First-principles data

| crystal | space group | method | result |
|---|---|---|---|
| Cd$_{2}$Ir | P4/mmm | r2SCAN meta-GGA | unit cell volume 62.85 Å³; number of atoms in the cell 3; volume per atom 20.95 Å³ |
| B$_{2}$LuO$_{6}$Sc | R$\bar{3}$ | TM | unit cell volume (hexagonal axes) 321.4 Å³; number of atoms in the cell 30 |
| pyrochlore Hf$_{2}$O$_{7}$Y$_{2}$ | - | PBE0 | cell volume V 1141 Å³; number of formula units Z 8; volume per atom 12.97 Å³ |
| NbRu$_{2}$Ta | Imma | DFT (PBEsol) | conventional cell volume (16 atoms) 247.7 Å³ |
| Cu$_{9}$Dy$_{2}$Mn$_{3}$P$_{7}$ | P$\bar{6}$ | r2SCAN meta-GGA | unit cell volume 296.1 Å³; number of formula units Z 1 |
| C10H13NO | P1 | r²SCAN+rVV10 | cell volume V (50 atoms) 430.0 Å³ |
| BInN$_{2}$ | R3m | PET-OMat-S (machine-learned potential) | volume of the conventional unit cell (hexagonal axes, Z = 3) 129.3 Å³; volume per atom 10.77 Å³ |
| Sc2SnO5 | Amm2 | r2SCAN meta-GGA | unit-cell volume (Z = 4) 426.2 Å³; volume per atom 13.32 Å³ |